r²SCAN+U predicts that Bi<sub>2</sub>CeO<sub>4</sub>Te (P4/mmm, tetragonal) has an orbital-resolved DOS at E<sub>F</sub> for Ce 5d (eV⁻¹ per Ce atom) of 0.009, an orbital-resolved DOS at E<sub>F</sub> for Ce 4f (eV⁻¹ per Ce atom) of 2.26, an orbital-resolved DOS at E<sub>F</sub> for Bi 6s (eV⁻¹ per Bi atom) of 0.001, an orbital-resolved DOS at E<sub>F</sub> for Bi 6p (eV⁻¹ per Bi atom) of 0.005, an orbital-resolved DOS at E<sub>F</sub> for O 2p (eV⁻¹ per O atom) of 0.008 and an orbital-resolved DOS at E<sub>F</sub> for Te 5s (eV⁻¹ per Te atom) of 0.001.
r²SCAN predicts that Cu<sub>6</sub>SiZn<sub>8</sub> (R-3, rhombohedral) has an orbital-resolved DOS at E<sub>F</sub> for Cu 3d (eV⁻¹ per Cu atom) of 0.065, an orbital-resolved DOS at E<sub>F</sub> for Zn 3d (eV⁻¹ per Zn atom) of 0.006 and an orbital-resolved DOS at E<sub>F</sub> for Si 3p (eV⁻¹ per Si atom) of 0.36.
r²SCAN+rVV10 predicts that Rb<sub>3</sub>S<sub>8</sub>U<sub>3</sub>V (R-3m, rhombohedral) has an orbital-resolved DOS at E<sub>F</sub> for U 6d (eV⁻¹ per U atom) of 0.18, an orbital-resolved DOS at E<sub>F</sub> for U 5f (eV⁻¹ per U atom) of 0.80, an orbital-resolved DOS at E<sub>F</sub> for V 3d (eV⁻¹ per V atom) of 0.16 and an orbital-resolved DOS at E<sub>F</sub> for S 3p (eV⁻¹ per S atom) of 0.045.
r²SCAN predicts that ordered Hf<sub>2</sub>In<sub>0.5</sub>Al<sub>0.5</sub>N (P-6m2, hexagonal) has an orbital-resolved DOS at E<sub>F</sub> for Hf 5d (eV⁻¹ per Hf atom) of 0.48, an orbital-resolved DOS at E<sub>F</sub> for In 5s (eV⁻¹ per In atom) of 0.010, an orbital-resolved DOS at E<sub>F</sub> for In 5p (eV⁻¹ per In atom) of 0.14, an orbital-resolved DOS at E<sub>F</sub> for Al 3p (eV⁻¹ per Al atom) of 0.16 and an orbital-resolved DOS at E<sub>F</sub> for N 2p (eV⁻¹ per N atom) of 0.058.
r²SCAN predicts that YbAl3AmO7 (Cmm2) has an orbital-resolved DOS at E<sub>F</sub> for Yb 5d (eV⁻¹ per Yb atom) of 0.023, an orbital-resolved DOS at E<sub>F</sub> for Yb 4f (eV⁻¹ per Yb atom) of 5.18, an orbital-resolved DOS at E<sub>F</sub> for Al 3p (eV⁻¹ per Al atom) of 0.006, an orbital-resolved DOS at E<sub>F</sub> for Am 6d (eV⁻¹ per Am atom) of 0.078, an orbital-resolved DOS at E<sub>F</sub> for Am 5f (eV⁻¹ per Am atom) of 4.83 and an orbital-resolved DOS at E<sub>F</sub> for O 2p (eV⁻¹ per O atom) of 0.038.
r²SCAN predicts that Cu<sub>5</sub>Pd<sub>6</sub>S (Immm, orthorhombic) has an orbital-resolved DOS at E<sub>F</sub> for Pd 4d (eV⁻¹ per Pd atom) of 0.33, an orbital-resolved DOS at E<sub>F</sub> for Cu 3d (eV⁻¹ per Cu atom) of 0.15 and an orbital-resolved DOS at E<sub>F</sub> for S 3p (eV⁻¹ per S atom) of 0.68.
r²SCAN gives Ge<sub>3</sub>Hf<sub>5</sub> (P6<sub>3</sub>/mcm, hexagonal) an orbital-resolved DOS at E<sub>F</sub> for Hf 5d (eV⁻¹ per Hf atom) of 0.51, an orbital-resolved DOS at E<sub>F</sub> for Ge 4s (eV⁻¹ per Ge atom) of 0.007 and an orbital-resolved DOS at E<sub>F</sub> for Ge 4p (eV⁻¹ per Ge atom) of 0.074.
r²SCAN predicts that half-Heusler IrMnSb has an orbital-resolved DOS at E<sub>F</sub> for Mn 3d (eV⁻¹ per Mn atom) of 0.49, an orbital-resolved DOS at E<sub>F</sub> for Ir 5d (eV⁻¹ per Ir atom) of 0.53, an orbital-resolved DOS at E<sub>F</sub> for Sb 5s (eV⁻¹ per Sb atom) of 0.039 and an orbital-resolved DOS at E<sub>F</sub> for Sb 5p (eV⁻¹ per Sb atom) of 0.32.
r²SCAN gives MgIrSn (F-43m) an orbital-resolved DOS at E<sub>F</sub> for Ir 5d (eV⁻¹ per Ir atom) of 0.58, an orbital-resolved DOS at E<sub>F</sub> for Sn 5s (eV⁻¹ per Sn atom) of 0.068 and an orbital-resolved DOS at E<sub>F</sub> for Sn 5p (eV⁻¹ per Sn atom) of 0.58.
r²SCAN gives LaMgRhSn<sub>2</sub> (P4/nmm, tetragonal) an orbital-resolved DOS at E<sub>F</sub> for La 5d (eV⁻¹ per La atom) of 0.56, an orbital-resolved DOS at E<sub>F</sub> for La 4f (eV⁻¹ per La atom) of 0.087, an orbital-resolved DOS at E<sub>F</sub> for Rh 4d (eV⁻¹ per Rh atom) of 0.47, an orbital-resolved DOS at E<sub>F</sub> for Sn 5s (eV⁻¹ per Sn atom) of 0.032 and an orbital-resolved DOS at E<sub>F</sub> for Sn 5p (eV⁻¹ per Sn atom) of 0.36.
r²SCAN gives FePt<sub>5</sub>Rh<sub>6</sub> (Immm, orthorhombic) an orbital-resolved DOS at E<sub>F</sub> for Fe 3d (eV⁻¹ per Fe atom) of 0.45, an orbital-resolved DOS at E<sub>F</sub> for Rh 4d (eV⁻¹ per Rh atom) of 1.44 and an orbital-resolved DOS at E<sub>F</sub> for Pt 5d (eV⁻¹ per Pt atom) of 0.98.
r²SCAN gives Ta4Nb3Ru (P4/mmm) an orbital-resolved DOS at E<sub>F</sub> for Ta 5d (eV⁻¹ per Ta atom) of 0.76, an orbital-resolved DOS at E<sub>F</sub> for Nb 4d (eV⁻¹ per Nb atom) of 0.94 and an orbital-resolved DOS at E<sub>F</sub> for Ru 4d (eV⁻¹ per Ru atom) of 0.47.
r²SCAN gives LaS<sub>2</sub>Y (R-3m, rhombohedral) an orbital-resolved DOS at E<sub>F</sub> for La 5d (eV⁻¹ per La atom) of 0.82, an orbital-resolved DOS at E<sub>F</sub> for La 4f (eV⁻¹ per La atom) of 0.22, an orbital-resolved DOS at E<sub>F</sub> for Y 4d (eV⁻¹ per Y atom) of 0.59 and an orbital-resolved DOS at E<sub>F</sub> for S 3p (eV⁻¹ per S atom) of 0.070.
r²SCAN gives Ag<sub>4</sub>Mg<sub>5</sub> (I4/mmm, tetragonal) an orbital-resolved DOS at E<sub>F</sub> for Ag 4d (eV⁻¹ per Ag atom) of 0.022.
r²SCAN predicts that Y4Co (Fdd2) has an orbital-resolved DOS at E<sub>F</sub> for Y 4d (eV⁻¹ per Y atom) of 0.87 and an orbital-resolved DOS at E<sub>F</sub> for Co 3d (eV⁻¹ per Co atom) of 0.43.
r²SCAN predicts that ScCuAl (P-62m) has an orbital-resolved DOS at E<sub>F</sub> for Sc 3d (eV⁻¹ per Sc atom) of 0.57, an orbital-resolved DOS at E<sub>F</sub> for Cu 3d (eV⁻¹ per Cu atom) of 0.066 and an orbital-resolved DOS at E<sub>F</sub> for Al 3p (eV⁻¹ per Al atom) of 0.26.